Computed values

Crystal & Space group & Functional & Result \\
\hline
B$_{4}$PAsSb$_{2}$ & Pm, monoclinic & PBE & conventional cell volume 123.5 Å³; number of atoms in the cell 8 \\
Ta$_{2}$LaSrO$_{3}$N$_{3}$ & Pc, monoclinic & r²SCAN & unit cell volume 264.8 Å³; number of formula units Z 2; volume per atom 13.24 Å³ \\